Calculated properties

DFT-LDA gives In4TaNb3O16 (space group #5) (remark: doubtful: it includes the strain energy of another functional's geometry) a ΔH_mix relative to InTaO4 (C2) and InNbO4 (C2) of -0.133 meV/atom.